With r²SCAN+rVV10, we obtain for InGeSe (space group R-3m) a phononic thermal conductivity κph parallel to the crystallographic a axis at 300 K from the BTE at the r2SCAN level of 16.22 W/(m K), a BTE-calculated b-direction phonon thermal conductivity κph at 300 K in r2SCAN of 16.22 W/(m K), a c-axis phonon thermal conductivity κph at T = 300 K (Boltzmann transport equation, r²SCAN meta-GGA) of 1.93 W/(m K), a thermal-conductivity-weighted median phonon mean free path at 300 K from r2SCAN BTE calculations of 93.9 nm, an average lattice thermal conductivity κL at 300 K without isotope scattering (Boltzmann transport equation, r2SCAN) of 11.97 W/(m K) and a r2SCAN BTE 4ph share of heat-carrying phonon scattering at T = 300 K of 13.0 %. With r2SCAN, we obtain for K2PtC2 (space group P-3m1, no. 164) a phononic thermal conductivity κph parallel to the crystallographic a axis at 300 K from the BTE at the r2SCAN level of 2.31 W/(m K), a BTE-calculated b-direction phonon thermal conductivity κph at 300 K in r2SCAN of 2.31 W/(m K), a c-axis phonon thermal conductivity κph at T = 300 K (Boltzmann transport equation, r²SCAN meta-GGA) of 21.07 W/(m K), a thermal-conductivity-weighted median phonon mean free path at 300 K from r2SCAN BTE calculations of 30.7 nm, an average lattice thermal conductivity κL at 300 K without isotope scattering (Boltzmann transport equation, r2SCAN) of 8.62 W/(m K) and a r2SCAN BTE 4ph share of heat-carrying phonon scattering at T = 300 K of 21.0 %. Calculations on Cs5RbIn2Bi2As2 (space group Cm) with r²SCAN+rVV10 yield a phononic thermal conductivity κph parallel to the crystallographic a axis at 300 K from the BTE at the r2SCAN level of 0.20 W/(m K), a BTE-calculated b-direction phonon thermal conductivity κph at 300 K in r2SCAN of 0.40 W/(m K), a c-axis phonon thermal conductivity κph at T = 300 K (Boltzmann transport equation, r²SCAN meta-GGA) of 0.25 W/(m K), a thermal-conductivity-weighted median phonon mean free path at 300 K from r2SCAN BTE calculations of 7.8 nm, an average lattice thermal conductivity κL at 300 K without isotope scattering (Boltzmann transport equation, r2SCAN) of 0.28 W/(m K) and a r2SCAN BTE 4ph share of heat-carrying phonon scattering at T = 300 K of 21.7 %. Experimentally, CaMg(CO3)2 (R-3) has a thermal conductivity of 4.7 W/(m K) (dolomite, single crystal, in the basal plane, 298 K) and a thermal conductivity of 4.3 W/(m K) (dolomite, single crystal, along c, 298 K). With r²SCAN+rVV10, we obtain for dolomite (calcium magnesium dicarbonate) a phononic thermal conductivity κph parallel to the crystallographic a axis at 300 K from the BTE at the r2SCAN level of 7.91 W/(m K), a BTE-calculated b-direction phonon thermal conductivity κph at 300 K in r2SCAN of 7.91 W/(m K), a c-axis phonon thermal conductivity κph at T = 300 K (Boltzmann transport equation, r²SCAN meta-GGA) of 6.43 W/(m K), a thermal-conductivity-weighted median phonon mean free path at 300 K from r2SCAN BTE calculations of 19.2 nm, an average lattice thermal conductivity κL at 300 K without isotope scattering (Boltzmann transport equation, r2SCAN) of 7.46 W/(m K) and a r2SCAN BTE 4ph share of heat-carrying phonon scattering at T = 300 K of 14.4 %. With r2SCAN, we obtain for RaGeO3 (space group R-3m, no. 166) a phononic thermal conductivity κph parallel to the crystallographic a axis at 300 K from the BTE at the r2SCAN level of 4.08 W/(m K), a BTE-calculated b-direction phonon thermal conductivity κph at 300 K in r2SCAN of 4.08 W/(m K), a c-axis phonon thermal conductivity κph at T = 300 K (Boltzmann transport equation, r²SCAN meta-GGA) of 4.76 W/(m K), a thermal-conductivity-weighted median phonon mean free path at 300 K from r2SCAN BTE calculations of 56.0 nm, an average lattice thermal conductivity κL at 300 K without isotope scattering (Boltzmann transport equation, r2SCAN) of 4.32 W/(m K) and a r2SCAN BTE 4ph share of heat-carrying phonon scattering at T = 300 K of 5.4 %. With r²SCAN+rVV10, we obtain for half-Heusler TiPtSn a phononic thermal conductivity κph parallel to the crystallographic a axis at 300 K from the BTE at the r2SCAN level of 19.88 W/(m K), a BTE-calculated b-direction phonon thermal conductivity κph at 300 K in r2SCAN of 19.88 W/(m K), a c-axis phonon thermal conductivity κph at T = 300 K (Boltzmann transport equation, r²SCAN meta-GGA) of 19.88 W/(m K), a thermal-conductivity-weighted median phonon mean free path at 300 K from r2SCAN BTE calculations of 162.1 nm, an average lattice thermal conductivity κL at 300 K without isotope scattering (Boltzmann transport equation, r2SCAN) of 20.43 W/(m K) and a four-phonon contribution to the total scattering rate of heat-carrying phonons at 300 K (dispersion-corrected r2SCAN) of 4.32 %. With r2SCAN, we obtain for Li6ZnO4 (space group P42/nmc, no. 137) a phononic thermal conductivity κph parallel to the crystallographic a axis at 300 K from the BTE at the r2SCAN level of 5.64 W/(m K), a BTE-calculated b-direction phonon thermal conductivity κph at 300 K in r2SCAN of 5.64 W/(m K), a c-axis phonon thermal conductivity κph at T = 300 K (Boltzmann transport equation, r²SCAN meta-GGA) of 6.22 W/(m K), a thermal-conductivity-weighted median phonon mean free path at 300 K from r2SCAN BTE calculations of 29.3 nm, an average lattice thermal conductivity κL at 300 K without isotope scattering (Boltzmann transport equation, r2SCAN) of 5.98 W/(m K) and a r2SCAN BTE 4ph share of heat-carrying phonon scattering at T = 300 K of 6.6 %. With r2SCAN, we obtain for LaFeTeO6 (space group P-31c, no. 163) (remark: without scattering by spins) a phononic thermal conductivity κph parallel to the crystallographic a axis at 300 K from the BTE at the r2SCAN level of 5.80 W/(m K), a BTE-calculated b-direction phonon thermal conductivity κph at 300 K in r2SCAN of 5.80 W/(m K), a c-axis phonon thermal conductivity κph at T = 300 K (Boltzmann transport equation, r²SCAN meta-GGA) of 4.90 W/(m K), an average lattice thermal conductivity κL at 300 K without isotope scattering (Boltzmann transport equation, r2SCAN) of 5.52 W/(m K) and a r2SCAN Boltzmann-transport lattice thermal conductivity κl along the best-conducting direction at 300 K of 5.80 W/(m K). With r2SCAN, we obtain for NdBi2O4Cl (space group P4/mmm) a phononic thermal conductivity κph parallel to the crystallographic a axis at 300 K from the BTE at the r2SCAN level of 8.00 W/(m K), a BTE-calculated b-direction phonon thermal conductivity κph at 300 K in r2SCAN of 8.00 W/(m K), a c-axis phonon thermal conductivity κph at T = 300 K (Boltzmann transport equation, r²SCAN meta-GGA) of 1.10 W/(m K), a thermal-conductivity-weighted median phonon mean free path at 300 K from r2SCAN BTE calculations of 23.2 nm, an average lattice thermal conductivity κL at 300 K without isotope scattering (Boltzmann transport equation, r2SCAN) of 5.73 W/(m K) and a proportion of the scattering of heat-conducting phonons due to four-phonon processes at 300 K with the r²SCAN meta-GGA of 11.7 %. Calculations on beta-bismuth orthotantalate with r2SCAN yield a phononic thermal conductivity κph parallel to the crystallographic a axis at 300 K from the BTE at the r2SCAN level of 2.03 W/(m K), a BTE-calculated b-direction phonon thermal conductivity κph at 300 K in r2SCAN of 1.85 W/(m K), a c-axis phonon thermal conductivity κph at T = 300 K (Boltzmann transport equation, r²SCAN meta-GGA) of 2.38 W/(m K), a thermal-conductivity-weighted median phonon mean free path at 300 K from r2SCAN BTE calculations of 7.7 nm, an average lattice thermal conductivity κL at 300 K without isotope scattering (Boltzmann transport equation, r2SCAN) of 2.07 W/(m K) and a r2SCAN BTE 4ph share of heat-carrying phonon scattering at T = 300 K of 12.3 %. Calculations on RbLuO2 (space group R-3m) with r2SCAN yield a phononic thermal conductivity κph parallel to the crystallographic a axis at 300 K from the BTE at the r2SCAN level of 11.33 W/(m K), a BTE-calculated b-direction phonon thermal conductivity κph at 300 K in r2SCAN of 11.33 W/(m K), a c-axis phonon thermal conductivity κph at T = 300 K (Boltzmann transport equation, r²SCAN meta-GGA) of 5.09 W/(m K), a thermal-conductivity-weighted median phonon mean free path at 300 K from r2SCAN BTE calculations of 21.3 nm, an average lattice thermal conductivity κL at 300 K without isotope scattering (Boltzmann transport equation, r2SCAN) of 9.33 W/(m K) and a r2SCAN BTE 4ph share of heat-carrying phonon scattering at T = 300 K of 13.4 %. With r2SCAN, we obtain for ilmenite sodium metabismuthate a phononic thermal conductivity κph parallel to the crystallographic a axis at 300 K from the BTE at the r2SCAN level of 6.48 W/(m K), a BTE-calculated b-direction phonon thermal conductivity κph at 300 K in r2SCAN of 6.48 W/(m K), a c-axis phonon thermal conductivity κph at T = 300 K (Boltzmann transport equation, r²SCAN meta-GGA) of 2.39 W/(m K), a thermal-conductivity-weighted median phonon mean free path at 300 K from r2SCAN BTE calculations of 32.9 nm, an average lattice thermal conductivity κL at 300 K without isotope scattering (Boltzmann transport equation, r2SCAN) of 5.12 W/(m K) and a r2SCAN BTE 4ph share of heat-carrying phonon scattering at T = 300 K of 8.0 %.